Simulation summary

According to r2SCAN+U, MgNiGe$_{2}$O$_{6}$ (P2$_{1}$/c) has an energy separation to the next valence band of the same spin of 0.03 eV.